At the PBEsol level, yttrium oxytelluride (Y₂O₂Te) (#164) (remark: doubtful) shows a static dielectric constant κ of 15.

According to r2SCAN, the magnesium boride MgB (#69) has a ratio of absorption cross-section to particle volume for a small sphere suspended in water at wavelengths of 400 to 700 nm of 29 μm²/μm³ and a ratio of absorption cross-section to particle volume for a small sphere suspended in water at wavelengths of 700 to 1350 nm of 4.3 μm²/μm³.